compound & symmetry & functional & remark & E_mix (ref. VS2 and CrS2, both P-3m1) [meV atom⁻¹] \\
\hline
VCr2S6 & P-31m & DFT-LDA & doubtful: it includes the strain energy of another functional's geometry & 16.96 \\